Simulation summary

## Cs1 Nd1 O12 Sb4 (P3̄1m), carriers: electrons
full matrix elements in PBEsol, on HSE06's bands results
μn computed using full matrix elements: 44 cm² V⁻¹ s⁻¹